First-principles data

| Formula | Symmetry | Theory | Lowest optical phonon at the zone centre (negative if imaginary) [cm⁻¹] |
|---|---|---|---|
| barium silicide | #212 | r²SCAN | 58.56 |